Simulation summary

EuF3 [Pnma]; HSE06+D3; m_spin(Eu) 5.88 Bohr magnetons